* Li2BaCaP2 (P-3m1), (11-20) surface, 11.0 Å film: r2SCAN+SOC (remark: doubtful: it includes the strain energy of another functional's geometry) surface energy 0.78 J/m2
* (110) Ni4Si surface (I4/m), spin-paired calculation: r2SCAN meta-GGA surface energy 2.44 J/m2
* (111) Al24WTi7 surface (P4/mmm): r2SCAN meta-GGA surface energy 1.65 J/m2
* (100) Ti3Bi2La2O12 surface (Aea2): r2SCAN meta-GGA surface energy 1.24 J/m2
* HfMoP (P-62m), (30-31) surface: r2SCAN meta-GGA surface energy 2.55 J/m2
* (010) ZnRhZr surface (Cmcm), outermost layer a half-occupied layer of Zn, subsurface Rh: r2SCAN meta-GGA surface energy 1.80 J/m2
* (101) Ag3P2O7 surface (Imma): r2SCAN meta-GGA (remark: may be polar) surface energy 0.39 J/m2
* Fe5SiB2 (I4/mcm), (111) surface: r2SCAN meta-GGA surface energy 2.47 J/m2
* (110) Ga3N20O56As surface (I-4): r2SCAN+rVV10 (remark: perhaps lowered by a distortion) surface energy 0.30 J/m2
* (10-11) TaHfMgN3 surface (P-6m2): r2SCAN meta-GGA surface energy 2.05 J/m2
* (10-11) PbO surface (R3): r2SCAN meta-GGA (remark: may be polar) surface energy 0.48 J/m2
* (001) AlSbI6 surface (P21/m): r2SCAN+rVV10 surface energy 0.06 J/m2
* (101) Au3Nb surface (I4/mmm): r2SCAN+rVV10 surface energy 1.84 J/m2
* (110) IrNi7 surface (Fm-3m), outermost layer a half-occupied layer of Ni, subsurface Ni3Ir: r2SCAN meta-GGA surface energy 2.53 J/m2
* (11-20) ordered Mg0.5Cd0.5S0.5Te0.5 surface (R3m), 8.6-Å-thick slab: N12 (remark: doubtful: it includes the strain energy of another functional's geometry) surface energy 0.20 J/m2
* (10-14) Ti4Hf3Sc8ZnN16 surface (R3m): r2SCAN meta-GGA surface energy 1.40 J/m2
* (110) AlCu2TeSe2 surface (Cmc21), 11.9-Å-thick slab: DFT (PBEsol) surface energy 0.43 J/m2
* (10-12) Cu2Rh3Sb surface (P-3m1): r2SCAN+rVV10 surface energy 2.03 J/m2
* KLiMgO2 (C2/m), (100) surface, 9.3 Å film: MACE-MPA-0+D3(BJ) (machine-learned potential) surface energy 1.01 J/m2
* (11-20) ZnZr2N surface (R-3m), 4.9-Å-thick slab: r2SCAN meta-GGA surface energy 1.87 J/m2
* (001) C7H7NO5U surface (P-1), outermost layer 2 H, subsurface H: r2SCAN+rVV10 surface energy 0.11 J/m2
* GaGeSe (P-3m1), (0001) surface: r2SCAN+D4 surface energy 0.12 J/m2
* (102) Al2ZnSiN4 surface (I-42m): r2SCAN meta-GGA surface energy 2.47 J/m2
* (010) ordered Cd0.75Zn0.25S0.75Te0.25 surface (Cm), 8.3-Å-thick slab: r2SCAN meta-GGA surface energy 0.26 J/m2